{"formula": "TiPd6Ge3Si3", "sg": "P3m1", "xc": "r²SCAN", "remark": "not the ground state", "magnetic moment [μB/formula unit]": 1.27}
{"formula": "BiNb₅O₄", "sg": "P4/mmm, no. 123", "xc": "r²SCAN", "magnetic moment [μB/formula unit]": 0.00}
{"formula": "GdPtAs", "sg": "P6₃mc, no. 186", "xc": "r²SCAN", "magnetic moment [μB/formula unit]": 7.1}
{"formula": "FeTiF₇", "sg": "Imma, no. 74", "xc": "r2SCAN+U", "magnetic moment [μB/formula unit]": 0.00}
{"formula": "InAlO", "sg": "P1", "xc": "r²SCAN", "magnetic moment [μB/formula unit]": 0.00}
{"formula": "LiCdVF₆", "sg": "P3̄1c, no. 163", "xc": "HSE", "remark": "the magnetic order is undecided", "magnetic moment [μB/formula unit]": 2.00}
{"formula": "Cu3AlNi2O6", "sg": "C2/m", "xc": "PBEsol+SOC", "remark": "another spin order may be lower", "magnetic moment [μB/formula unit]": 2.00}
{"formula": "PdGa2S4", "sg": "P2/c", "xc": "r²SCAN", "magnetic moment [μB/formula unit]": 0.00}